r2SCAN+rVV10 gives La4Sb2O (I4/mmm) an E_hull of 78 meV per atom, an atomisation energy per atom of 5.37 eV per atom, an electronic DOS g(EF) of 0.74 per eV per atom, a bare Sommerfeld coefficient of 12.25 mJ/(mol K²), a theoretical density of 6.72 g/cm³ and a ΔEf with SOC of -1.746 eV per atom.
DFT (r2SCAN) predicts that LaNi2RhGa4 (R-3m) has an E_hull of 75 meV per atom, an atomisation energy per atom of 4.33 eV per atom, an electronic DOS g(EF) of 0.41 per eV per atom, a bare Sommerfeld coefficient of 7.68 mJ/(mol K²) and a theoretical density of 7.97 g/cm³.
DFT (r2SCAN) gives Pd6Ag3Ge (P2_1/m) an E_hull of 19 meV per atom, an atomisation energy per atom of 3.91 eV per atom, an electronic DOS g(EF) of 0.38 per eV per atom, a bare Sommerfeld coefficient of 8.9 mJ/(mol K²) and a theoretical density of 10.98 g/cm³.
DFT (r2SCAN) predicts that V3Ni4Ga2 (P-3m1) has an E_hull of 30 meV per atom, an atomisation energy per atom of 4.53 eV per atom, an electronic DOS g(EF) of 0.48 per eV per atom, a bare Sommerfeld coefficient of 10.08 mJ/(mol K²) and a theoretical density of 8.07 g/cm³.